Formula; Space group; Theory; Optical dielectric constant (real part, 633 nm); Dielectric loss factor ε″ at 633 nm wavelength
Sr2Pd6SnB; R-3m; DFT (r2SCAN); -0.01; 17
Y3Ni4Ga2; C2/m; DFT (r2SCAN); -3.0; 17
Mg-Zr-Rh-Zn compound MgZrRh4Zn2; P4/mmm; DFT (r2SCAN); 1.9; 24
CaY5Se6; C2/m; DFT (r2SCAN); -3.9; 1.6
Sc-Ir-Zn compound Sc5Ir6Zn; Immm; DFT (r2SCAN); -7.3; 15
Y6P3Se2S; C2/m; DFT (r2SCAN); 1.6; 1.3
scandium aluminum boride (ScAlB4); Cmmm; DFT (r2SCAN); 1.4; 13
titanium aluminum phosphide (Ti6AlP2); P-62m; DFT (r2SCAN); -5.8; 20